{"compound": "ScCoFeGe2", "space_group": "#119", "system": "-0.75% (001) biaxial strain", "method": "GGA-PBEsol", "frequency of the lowest Γ-point optical mode (negative values denote imaginary frequencies) [cm⁻¹]": 143.2}
{"compound": "CsBaPTe4", "space_group": "P21/m", "method": "r2SCAN+rVV10", "d_NN(P–Te) [Å]": 2.43, "d_NN(Ba–Te) [Å]": 3.46, "d_NN(Cs–Te) [Å]": 3.89}
{"compound": "TiPt12Sn3", "space_group": "P4/mmm", "method": "r²SCAN", "5p orbital population per Sn atom (occupied states)": 2.5, "occupied Sn 5p band center relative to the Fermi level [eV]": -5.54}
{"compound": "C10H10CdCl4N2", "space_group": "C2/c", "method": "r2SCAN with spin–orbit coupling", "magnitude of the valence-band spin splitting [meV]": 0.00, "k-linear spin-splitting coefficient of the valence band [eV Å]": 0.00, "CB spin splitting [meV]": 0.00, "spin-splitting coefficient α_CB [eV Å]": 0.00}
{"compound": "rhombohedral LaAlO3(11-20)/AlSb(110) interface", "method": "r2SCAN+rVV10", "W_sep [J/m2]": 1.17, "closest atomic contact across the interface [Å]": 1.79, "interfacial dipole [eV]": -1.28}
{"compound": "CaPdO3", "space_group": "#62", "method": "r²SCAN", "r2SCAN gap without SOC [eV]": 0.56}
{"compound": "LiIrAl2 (110) surface", "space_group": "#225", "system": "slab: large", "method": "RPBE", "adsorption energy of CO calculated with the RPBE functional [eV]": -1.37}
{"compound": "EuTl3", "space_group": "Pm-3m", "method": "r²SCAN", "6p orbital population per Tl atom (occupied states)": 1.7, "occupied Tl 6p band center relative to the Fermi level [eV]": -2.43}
{"compound": "C12H24CaCl2N6O7", "space_group": "#5", "method": "r2SCAN+rVV10", "modulus of rigidity (G) [GPa]": 6.6, "Young's modulus of elasticity [GPa]": 17.6, "ν": 0.34, "crystal density [g/cm3]": 1.60, "bulk modulus under hydrostatic loading [GPa]": 17.4, "universal anisotropic index": 1.4}
{"compound": "Al(111) on Ti-ended aluminium diboride-type TiB2(0001)", "method": "r2SCAN+rVV10", "W_sep [J/m2]": 3.99, "work of adhesion (lesser of the work of separation and twice the metal surface energy) [J/m2]": 2.06, "contact angle [deg]": 0, "equilibrium interface separation d_eq [Å]": 2.26}
{"compound": "Ba3Ir2Zn7", "space_group": "#139", "method": "r²SCAN", "⟨ε_2^inter⟩ (800–2500 nm)": 16}
{"compound": "amorphous TiO2–Al2O3–La2O3 (77.3 mol% TiO2, 12.3 mol% Al2O3, 10.4 mol% La2O3)", "method": "r2SCAN+rVV10", "remark": "a learned potential made the glass; this method failed its lab check; its conductivities tend to be low", "thermal conductivity (Allen-Feldman, 100 K) [W/(m·K)]": 0.464, "thermal conductivity (Allen-Feldman, 150 K) [W/(m·K)]": 0.684, "thermal conductivity (Allen-Feldman, 200 K) [W/(m·K)]": 0.848, "thermal conductivity (Allen-Feldman, 250 K) [W/(m·K)]": 0.966, "thermal conductivity (Allen-Feldman, 400 K) [W/(m·K)]": 1.16, "thermal conductivity (Allen-Feldman, 500 K) [W/(m·K)]": 1.22}
{"compound": "La3SbO3", "space_group": "#12", "system": "O_Sb, at the allowed chemical potentials that minimize its formation energy", "method": "r2SCAN with HSE06 band edges", "formation energy E_f of the defect with charge +1 for a Fermi level at the top of the valence band [eV]": 0.61, "formation energy E_f of the defect with charge 0 for a Fermi level at the top of the valence band [eV]": 1.05}
{"compound": "In2Al4O9", "space_group": "#165", "method": "r²SCAN", "pressure coefficient of the band gap dE_g/dP [meV/GPa]": 35.1, "computed dE_g/d ln V [eV]": -7.83, "computed derivative of the smallest direct gap with respect to ln V [eV]": -7.87, "bulk modulus under hydrostatic loading [GPa]": 223}
{"compound": "Eu2Pt2In", "space_group": "#15", "method": "r²SCAN", "volume [Å³ per atom]": 23.8}
{"compound": "CrAlCl6", "space_group": "#148", "method": "PBEsol+U", "hole effective mass (harmonic mean over directions) [mₑ]": 0.930, "largest atomic spin magnetic moment [Bohr magnetons]": 3.258}